{"compound": "ZnThPN", "space_group": "R-3m", "method": "r2SCAN", "effective hole mass parallel to the ab plane [m0]": 0.45, "hole mass parallel to the c-axis [m0]": 2.4}
{"compound": "CdCa3O4", "space_group": "Imm2", "method": "r2SCAN", "mass density [g/cc]": 3.84, "ΔE vs. competing phases [meV/atom]": 91, "atomization energy per atom [eV per atom]": 4.98}
{"compound": "Ir5Ta4Ti", "space_group": "P4/mmm", "method": "r2SCAN", "bulk elastic modulus [GPa]": 287}
{"compound": "Zn4Pt3PdSr2", "space_group": "P-4m2", "method": "r2SCAN", "bulk elastic modulus [GPa]": 96}
{"compound": "Zr2Mg3", "space_group": "R-3m", "method": "r2SCAN", "electric field gradient V_zz at Zr [×10²¹ V/m²]": 6.20, "(V_xx − V_yy)/V_zz at the Zr site": 0.00, "Zr NQCC (absolute value) [MHz]": 26.4, "position of the highest-frequency peak in the zirconium NQR spectrum [MHz]": 7.91}
{"compound": "CdMgCs2P2", "space_group": "P-4m2", "system": "neutral P monovacancy, simulation box of 24 atoms", "method": "LDA", "calculated electronic gap between occupied and empty levels [eV]": 0.000}
{"compound": "Sc7In3", "space_group": "Cmmm", "method": "r2SCAN", "atomic volume [Å^3/atom]": 23.1}
{"compound": "V2ThHgO8", "space_group": "I-4m2", "method": "r2SCAN", "energy separation ΔE to the next valence band [eV]": 0.03}
{"compound": "Li2CrV(PO4)2(OH)2", "space_group": "P-1", "method": "r2SCAN+U", "Weiss temperature θ_W [K]": 38}
{"compound": "MnIr3", "space_group": "P63/mmc", "method": "r2SCAN", "max. atomic moment [Bohr magnetons]": 3.32, "μ_0M_s [T]": 0.00, "abs(P(E_F)) [%]": 0.00, "FM stabilisation energy against the most favourable competing order [meV per magnetic atom]": -98}
{"compound": "Zr2S3", "space_group": "R-3", "method": "r2SCAN", "remark": "metallic, and in good metals electrons carry most of the heat", "Pugh's ratio B/G": 1.61, "longitudinal sound velocity v_L [km s⁻¹]": 5.78, "transverse acoustic velocity [km s⁻¹]": 3.37, "average elastic wave velocity v_m [km s⁻¹]": 3.73, "Debye temperature T_D [K]": 402, "minimum lattice thermal conductivity [W/(m K)]": 0.91}
{"compound": "PaRbPo3", "space_group": "P63/mmc", "method": "r2SCAN+rVV10", "bare plasma frequency ω_pl [eV]": 0.60, "root-mean-square Fermi velocity [×10⁵ m/s]": 1.99, "electrical resistivity times electron MFP [×10⁻¹⁶ Ω m²]": 344, "minimum plasma energy ħω_p [eV]": 0.52, "maximum plasma frequency [eV]": 0.63, "best-axis ρλ [×10⁻¹⁶ Ω m²]": 297}
{"compound": "PtSrO3", "space_group": "Cmcm", "method": "r2SCAN", "r2SCAN electronic dielectric constant": 6.58}
{"compound": "Rb3Cr2NpSe6", "space_group": "C2/m", "method": "r2SCAN+rVV10 shifted to the HSE06 gap", "calculated absorption onset energy minus bandgap [eV]": 0.10, "photon energy at which the direct absorption coefficient reaches 10 μm⁻¹ [eV]": 1.48, "α at 589 nm (direct transitions only) [per μm]": 19, "ideal PCE at 0.5 μm absorber thickness (direct transitions only) [%]": 30.0}
{"compound": "AlCrIr2", "space_group": "P4/mmm", "method": "r2SCAN", "R(450 nm) [%]": 58, "R(550 nm) [%]": 52, "R(633 nm) [%]": 55, "R(650 nm) [%]": 55}
{"compound": "Ti4Hf2C3P3", "space_group": "C2/c", "method": "r2SCAN", "density of states at the Fermi level with spin-orbit coupling [per eV per atom]": 0.55, "cohesion energy calculated with SO coupling [eV per atom]": 6.44}
{"compound": "RuWVNb", "space_group": "F-43m", "method": "r2SCAN", "ΔE_f [eV per atom]": -0.17}
{"compound": "CoBr2", "space_group": "P-3m1", "method": "vdW-DF2", "second-order elastic constant C33 [GPa]": 24.0, "second-order elastic constant C44 [GPa]": 4.7, "second-order elastic constant C66 [GPa]": 15.8}
{"compound": "Ru5Mo", "space_group": "Cm", "method": "r2SCAN", "unscreened intraband plasma energy [eV]": 6.50, "lowest unscreened intraband plasma energy over electric-field directions [eV]": 5.52, "energy of the lowest plasmon mode [eV]": 10.82, "solar absorptance at zero transmittance [%]": 29, "daylight transmission at 10 nm thickness [%]": 7, "energy width ΔE of the hyperbolic window [eV]": 0.00}
{"compound": "WCaO4", "space_group": "Cmc21", "method": "r2SCAN", "Bader volume averaged over Ca sites [Å^3]": 12.3, "Bader volume averaged over W sites [Å^3]": 8.7, "Bader volume averaged over O sites [Å^3]": 14.0}
{"compound": "VTiSe3", "space_group": "R-3", "method": "r2SCAN", "E_hull [meV/atom]": 44, "atomization energy per atom [eV per atom]": 4.56, "mass density [g/cc]": 5.40}
{"compound": "BiCaBO4", "space_group": "C2/m", "method": "r2SCAN", "average distance from the Ca site to its 9 nearest neighbors [Å]": 2.599}
{"compound": "ZnBr2", "space_group": "I41/acd", "method": "PBE+D3", "ΔE_f [eV per atom]": -0.85, "experimental value": "formation enthalpy = -328.65 kJ/mol (298.15 K)"}
{"compound": "AsP", "space_group": "R-3m", "method": "r2SCAN+rVV10", "11 component of the elastic stiffness tensor in Voigt notation [GPa]": 160, "12 component of the elastic stiffness tensor in Voigt notation [GPa]": 32.7, "13 component of the elastic stiffness tensor in Voigt notation [GPa]": 18.3, "33 component of the elastic stiffness tensor in Voigt notation [GPa]": 26.6, "44 component of the elastic stiffness tensor in Voigt notation [GPa]": 13.2, "14 component of the elastic stiffness tensor in Voigt notation [GPa]": 8.8}